- TaWRu₆ (#123): AM05 volume of the conventional unit cell 111.7 Å³, number of formula units Z 1
- calcite-type FeBO₃: PBE+U volume of the conventional unit cell (hexagonal axes) 278.1 Å³, number of atoms in the cell 30
- HoNbO₄ (#15): DFT (r2SCAN) volume of the conventional unit cell 290.9 Å³, number of atoms in the cell 24
- PbSi5N8 (Pm): MACE-MPA-0 (machine-learned potential) volume of the conventional unit cell (Z = 1) 162.1 Å³
- Li₄CuO₂F₃ (#12): r2SCAN+rVV10 volume of the conventional unit cell (20 atoms) 167.6 Å³
- MoRuNi₂ (#12): GAM volume of the conventional unit cell 101.6 Å³, number of atoms in the cell 8
- Ta2Pt (I4/mmm): PET-OMAD-S (machine-learned potential) volume of the conventional unit cell 99.18 Å³, number of atoms in the cell 6
- LiYIn₂Cl₆ (#14): r2SCAN+rVV10 volume of the conventional unit cell 521.2 Å³, number of atoms in the cell 20
- Cs2KCo3Se6 (C2/m): DFT-PBEsol volume of the conventional unit cell (24 atoms) 529.4 Å³
- Ga₂BiSb (#122): DFT-PBEsol volume of the conventional unit cell (Z = 4) 481.0 Å³
- AgTlSe2 (I-4m2): DFT-PBEsol volume of the conventional unit cell (8 atoms) 190.6 Å³, volume per atom 23.82 Å³
- RbSiON (#45): DFT (r2SCAN) volume of the conventional unit cell 476.2 Å³, number of formula units Z 8
- InB₃N₂P₂ (#38): PET-MAD-S 1.6 (machine-learned potential) volume of the conventional unit cell (Z = 2) 195.9 Å³, volume per atom 12.25 Å³
- Ag₄Al₅ (#139): DFT-PBEsol volume of the conventional unit cell (18 atoms) 293.6 Å³
- Li₂ZnGeTe₂Se₂ (#1): vdW-DF-C09 volume of the conventional unit cell (8 atoms) 213.2 Å³, volume per atom 26.65 Å³
- ZnGaPS (#160): r2SCAN+rVV10 volume of the conventional unit cell (hexagonal axes) 237.4 Å³, number of atoms in the cell 12